According to r2SCAN+rVV10, monoclinic C11H15N3O3 (space group P2_1, no. 4) has a computed least direct gap of 2.13 eV.